Formula & Symmetry & System & Theory & Remark & Result \\
\hline
SnF4 & I4/mmm & interstitial Li & r2SCAN+rVV10 with HSE06 band edges & further charges may be stable & no. of unpaired electrons for defect charge +1 0.00; no. of unpaired electrons for defect charge 0 1 \\
2H-MoS2 & P63/mmc & Mn on Mo's site & r2SCAN+rVV10 with HSE06 band edges & - & no. of unpaired electrons for defect charge +1 0.00; no. of unpaired electrons for defect charge 0 1; no. of unpaired electrons for defect charge -1 2; no. of unpaired electrons for defect charge -2 3 \\
tetragonal Ba$_{4}$Sb$_{4}$Ti & P4$_{2}$/nmc & $\mathrm{K_{Ba}}$ defect & r2SCAN+rVV10 with HSE06 band edges & - & no. of unpaired electrons for defect charge 0 1; no. of unpaired electrons for defect charge -1 0.00 \\
cubic Li$_{3}$S$_{4}$TiTl & P-43m & $\mathrm{V_{Ti}}$ defect & r2SCAN+rVV10 with HSE06 band edges & further charges may be stable & no. of unpaired electrons for defect charge +2 0.00; no. of unpaired electrons for defect charge +1 1; no. of unpaired electrons for defect charge 0 0.00; no. of unpaired electrons for defect charge -2 0.00; no. of unpaired electrons for defect charge -4 0.00 \\
monoclinic Ir$_{3}$Si$_{5}$ & P2$_{1}$/c & $\mathrm{N_{Si}}$ defect, site 4e at 0.45 0.22 0.31 & r2SCAN with HSE06 band edges & - & no. of unpaired electrons for defect charge -1 0.00; no. of unpaired electrons for defect charge -2 1; no. of unpaired electrons for defect charge -3 0.00 \\
Cu2ZnGeTe4 & I-4 & Ni on Zn's site & r2SCAN+rVV10 with HSE06 band edges & - & no. of unpaired electrons for defect charge 0 2; no. of unpaired electrons for defect charge -1 1 \\
tetragonal BeCdTe$_{2}$ & I-42d & $\mathrm{Te_{Cd}}$ defect & r2SCAN+rVV10 with HSE06 band edges & - & no. of unpaired electrons for defect charge +2 0.00; no. of unpaired electrons for defect charge +1 1; no. of unpaired electrons for defect charge 0 0.00; no. of unpaired electrons for defect charge -1 1; no. of unpaired electrons for defect charge -2 0.00 \\
triclinic Na$_{4}$O$_{4}$Pb & P-1 & $\mathrm{Pb_{Na}}$ defect, site 2i at 0.24 0.98 0.57 & r2SCAN with HSE06 band edges & further charges may be stable & no. of unpaired electrons for defect charge +3 0.00; no. of unpaired electrons for defect charge +2 1; no. of unpaired electrons for defect charge +1 0.00 \\
monoclinic AsInLi$_{4}$O$_{6}$ & C2 & $\mathrm{Cr_{Li}}$ defect, site 2a at 0 0.67 0 & r2SCAN with HSE06 band edges & - & no. of unpaired electrons for defect charge +4 1; no. of unpaired electrons for defect charge +3 2; no. of unpaired electrons for defect charge +2 3; no. of unpaired electrons for defect charge +1 4; no. of unpaired electrons for defect charge 0 3; no. of unpaired electrons for defect charge -3 2 \\
tetragonal AgLaOTe & P4/nmm & $\mathrm{La_{Ag}}$ defect & r2SCAN with HSE06 band edges & - & no. of unpaired electrons for defect charge +2 0.00; no. of unpaired electrons for defect charge +1 1; no. of unpaired electrons for defect charge 0 2; no. of unpaired electrons for defect charge -1 1; no. of unpaired electrons for defect charge -2 0.00; no. of unpaired electrons for defect charge -3 1 \\
tetragonal AlMnSi & I4mm & $\mathrm{V_{Si}}$ defect & r2SCAN with HSE06 band edges & further charges may be stable & no. of unpaired electrons for defect charge -3 1; no. of unpaired electrons for defect charge -4 0.00 \\
La2MgPtO6 & P21/c & Ca on La's site & r2SCAN with HSE06 band edges & further charges may be stable & no. of unpaired electrons for defect charge 0 1; no. of unpaired electrons for defect charge -1 0.00 \\